With DFT-r2SCAN, we obtain for K3B6O10Cl [R3m] a volume of the unit cell (hexagonal axes, 60 atoms) of 781.8 Å³.